cubic Fr2AgFeF6 (Fm-3m, no. 225); r2SCAN+U shifted to the HSE06 gap; direct absorption onset at α = 10 μm⁻¹: 5.09 eV; absorption coefficient at 589 nm from direct transitions: 0.00 per μm; ideal solar cell efficiency for a 0.5 μm thick absorber with direct absorption only: 0.0 %